DFT results

1. Ca₂ZnBiN in P4/mmm, no. 123: r2SCAN electrons per atom (filled shells, Zn 3d) 9.9, band centre from the Fermi level (filled shells, Zn 3d) -7.74 eV, electrons per atom (filled shells, Bi 6s) 1.8, band centre from the Fermi level (filled shells, Bi 6s) -10.77 eV, electrons per atom (filled shells, Bi 6p) 4.8, band centre from the Fermi level (filled shells, Bi 6p) -2.07 eV
2. Hf₃RuIr₂ in Cmmm, no. 65: r2SCAN electrons per atom (filled shells, Hf 5d) 2.9, band centre from the Fermi level (filled shells, Hf 5d) -3.67 eV, electrons per atom (filled shells, Ru 4d) 7.4, band centre from the Fermi level (filled shells, Ru 4d) -3.08 eV, electrons per atom (filled shells, Ir 5d) 7.9, band centre from the Fermi level (filled shells, Ir 5d) -3.80 eV
3. KAcO₂ in R3̄m, no. 166: r2SCAN electrons per atom (filled shells, K 3p) 5.9, band centre from the valence band top (filled shells, K 3p) -12.74 eV, electrons per atom (filled shells, Ac 6d) 1.1, band centre from the valence band top (filled shells, Ac 6d) -1.41 eV, electrons per atom (filled shells, Ac 5f) 0.4, band centre from the valence band top (filled shells, Ac 5f) -0.91 eV
4. DyPt₂In in P6₃/mmc, no. 194: r2SCAN electrons per atom (filled shells, In 5p) 2.1, band centre from the Fermi level (filled shells, In 5p) -3.55 eV
5. YMgCu₂Ge₂ in P3̄m1, no. 164: r2SCAN electrons per atom (filled shells, Ge 4p) 3.6, band centre from the Fermi level (filled shells, Ge 4p) -2.93 eV
6. YPd₇P₂ in I4/mmm, no. 139: r2SCAN electrons per atom (filled shells, Y 4d) 2.0, band centre from the Fermi level (filled shells, Y 4d) -3.19 eV, electrons per atom (filled shells, Pd 4d) 9.2, band centre from the Fermi level (filled shells, Pd 4d) -3.51 eV, electrons per atom (filled shells, P 3p) 3.5, band centre from the Fermi level (filled shells, P 3p) -5.39 eV
7. Pd3PtAl3Ge in R3: r2SCAN electrons per atom (filled shells, Pd 4d) 9.3, band centre from the Fermi level (filled shells, Pd 4d) -4.36 eV, electrons per atom (filled shells, Pt 5d) 9.0, band centre from the Fermi level (filled shells, Pt 5d) -4.60 eV, electrons per atom (filled shells, Al 3p) 2.1, band centre from the Fermi level (filled shells, Al 3p) -4.80 eV
8. C12H17NS in P21: r2SCAN+rVV10 electrons per atom (filled shells, S 3p) 4.0, band centre from the valence band top (filled shells, S 3p) -2.37 eV
9. Nb9Pt4Ge in I4/mcm: r2SCAN electrons per atom (filled shells, Nb 4d) 4.2, band centre from the Fermi level (filled shells, Nb 4d) -2.25 eV, electrons per atom (filled shells, Pt 5d) 8.7, band centre from the Fermi level (filled shells, Pt 5d) -4.44 eV, electrons per atom (filled shells, Ge 4s) 1.2, band centre from the Fermi level (filled shells, Ge 4s) -9.63 eV
10. LaMg₂CrN₄ in Pmn2₁, no. 31: r2SCAN electrons per atom (filled shells, N 2p) 4.3, band centre from the valence band top (filled shells, N 2p) -3.61 eV
11. Hf₂Ir₅Sn in Pbam, no. 55: r2SCAN electrons per atom (filled shells, Sn 5p) 2.8, band centre from the Fermi level (filled shells, Sn 5p) -4.61 eV
12. Y₈Te₃Se₃S in R3̄m, no. 166: r2SCAN+rVV10 electrons per atom (filled shells, Y 4d) 2.3, electrons per atom (filled shells, Te 5s) 1.6, band centre from the Fermi level (filled shells, Te 5s) -12.85 eV, electrons per atom (filled shells, Te 5p) 4.5, band centre from the Fermi level (filled shells, Te 5p) -4.46 eV, electrons per atom (filled shells, Se 4p) 4.5
13. LaPd₄As₂ in P4₂/mnm, no. 136: r2SCAN electrons per atom (filled shells, La 5d) 2.1, band centre from the Fermi level (filled shells, La 5d) -3.00 eV, electrons per atom (filled shells, La 4f) 0.2, band centre from the Fermi level (filled shells, La 4f) -2.02 eV, electrons per atom (filled shells, Pd 4d) 9.3, band centre from the Fermi level (filled shells, Pd 4d) -3.09 eV
14. SrGa2O4 in P21: r2SCAN electrons per atom (filled shells, Ga 4s) 0.5, band centre from the valence band top (filled shells, Ga 4s) -4.96 eV, electrons per atom (filled shells, Ga 4p) 0.8, band centre from the valence band top (filled shells, Ga 4p) -2.77 eV, electrons per atom (filled shells, O 2p) 5.1, band centre from the valence band top (filled shells, O 2p) -1.56 eV
15. Sr₂Ir₅Ge₄ in Fmmm, no. 69: r2SCAN electrons per atom (filled shells, Ir 5d) 8.2, band centre from the Fermi level (filled shells, Ir 5d) -2.98 eV, electrons per atom (filled shells, Ge 4s) 1.4, band centre from the Fermi level (filled shells, Ge 4s) -9.73 eV, electrons per atom (filled shells, Ge 4p) 2.9, band centre from the Fermi level (filled shells, Ge 4p) -4.29 eV
16. Zn₂Ga₅Al₂ in Ima2, no. 46: r2SCAN electrons per atom (filled shells, Al 3p) 2.1, band centre from the Fermi level (filled shells, Al 3p) -4.29 eV
17. KNaBeH₄ in P6₃, no. 173: r2SCAN electrons per atom (filled shells, K 3p) 6.0, band centre from the valence band top (filled shells, K 3p) -12.08 eV, electrons per atom (filled shells, H 1s) 1.2, band centre from the valence band top (filled shells, H 1s) -1.15 eV
18. Cd4Al6MoO16 in I-43m: r2SCAN electrons per atom (filled shells, Cd 4d) 9.9, band centre from the valence band top (filled shells, Cd 4d) -5.92 eV, electrons per atom (filled shells, Al 3p) 0.7, band centre from the valence band top (filled shells, Al 3p) -2.77 eV, electrons per atom (filled shells, Mo 4d) 3.4, band centre from the valence band top (filled shells, Mo 4d) -3.08 eV
19. KNaHfCl₆ in P3̄1c, no. 163: r2SCAN+rVV10 electrons per atom (filled shells, K 3p) 6.0, band centre from the valence band top (filled shells, K 3p) -10.88 eV, electrons per atom (filled shells, Hf 5d) 2.4, electrons per atom (filled shells, Cl 3p) 5.5, band centre from the valence band top (filled shells, Cl 3p) -1.12 eV
20. ZnGaON in Pca2₁, no. 29: r2SCAN electrons per atom (filled shells, O 2p) 5.2, band centre from the valence band top (filled shells, O 2p) -3.56 eV, electrons per atom (filled shells, N 2p) 4.4, band centre from the valence band top (filled shells, N 2p) -2.41 eV
21. V3Cr2Rh in P4/mmm: r2SCAN electrons per atom (filled shells, V 3d) 3.9, band centre from the Fermi level (filled shells, V 3d) -1.98 eV, electrons per atom (filled shells, Cr 3d) 5.2, band centre from the Fermi level (filled shells, Cr 3d) -1.89 eV, electrons per atom (filled shells, Rh 4d) 8.3, band centre from the Fermi level (filled shells, Rh 4d) -3.69 eV
22. KLi₃PbO₄ in P1̄, no. 2: r2SCAN electrons per atom (filled shells, K 3p) 5.9, band centre from the valence band top (filled shells, K 3p) -11.93 eV, electrons per atom (filled shells, Pb 6s) 1.0, band centre from the valence band top (filled shells, Pb 6s) -6.37 eV, electrons per atom (filled shells, Pb 6p) 1.0, band centre from the valence band top (filled shells, Pb 6p) -2.64 eV
23. BaZn₂Sn₂O₇ in I4/mmm, no. 139: r2SCAN electrons per atom (filled shells, Sn 5p) 0.9, band centre from the valence band top (filled shells, Sn 5p) -4.25 eV, electrons per atom (filled shells, O 2p) 5.2, band centre from the valence band top (filled shells, O 2p) -2.43 eV
24. LuSc₃(BO₃)₄ in P1̄, no. 2: r2SCAN electrons per atom (filled shells, Lu 5d) 1.1, band centre from the valence band top (filled shells, Lu 5d) -3.30 eV, electrons per atom (filled shells, Lu 4f) 14, band centre from the valence band top (filled shells, Lu 4f) -1.59 eV, electrons per atom (filled shells, Sc 3d) 1.1, band centre from the valence band top (filled shells, Sc 3d) -3.03 eV
25. K₃Np₂PuTe₆ in C2/m, no. 12: r2SCAN+rVV10 electrons per atom (filled shells, Pu 5f) 5.4, band centre from the valence band top (filled shells, Pu 5f) -0.80 eV, electrons per atom (filled shells, Te 5s) 1.7, band centre from the valence band top (filled shells, Te 5s) -10.54 eV, electrons per atom (filled shells, Te 5p) 4.7, band centre from the valence band top (filled shells, Te 5p) -2.15 eV
26. WMn₅ in F4̄3m, no. 216: r2SCAN electrons per atom (filled shells, W 5d) 5.2, band centre from the Fermi level (filled shells, W 5d) -2.58 eV, electrons per atom (filled shells, Mn 3d) 5.8, band centre from the Fermi level (filled shells, Mn 3d) -2.54 eV
27. Zr₃NiBi in P2₁/m, no. 11: r2SCAN electrons per atom (filled shells, Bi 6p) 3.7, band centre from the Fermi level (filled shells, Bi 6p) -3.44 eV
28. Ba₂MgAgZn₂ in Ibam, no. 72: r2SCAN electrons per atom (filled shells, Ba 5p) 6.0, band centre from the Fermi level (filled shells, Ba 5p) -14.26 eV, electrons per atom (filled shells, Ag 4d) 9.9, band centre from the Fermi level (filled shells, Ag 4d) -4.94 eV, electrons per atom (filled shells, Zn 3d) 10, band centre from the Fermi level (filled shells, Zn 3d) -7.27 eV
29. C9H6Cd2Cl3N7 in P21: r2SCAN+rVV10 electrons per atom (filled shells, H 1s) 0.7, band centre from the valence band top (filled shells, H 1s) -6.05 eV, electrons per atom (filled shells, Cl 3p) 5.7, band centre from the valence band top (filled shells, Cl 3p) -1.37 eV
30. La₆Pd₁₃Zn₄ in Im3̄m, no. 229: r2SCAN electrons per atom (filled shells, Zn 3d) 10, band centre from the Fermi level (filled shells, Zn 3d) -7.30 eV
31. Lu₅Ru₂O₁₂ in C2/m, no. 12: r2SCAN electrons per atom (filled shells, O 2p) 4.9, band centre from the valence band top (filled shells, O 2p) -3.52 eV
32. RbMnAtO₆ in P312, no. 149: r2SCAN electrons per atom (filled shells, Rb 4p) 6.0, band centre from the valence band top (filled shells, Rb 4p) -7.94 eV, electrons per atom (filled shells, Mn 3d) 4.8, band centre from the valence band top (filled shells, Mn 3d) -2.73 eV, electrons per atom (filled shells, At 6p) 1.6, band centre from the valence band top (filled shells, At 6p) -5.45 eV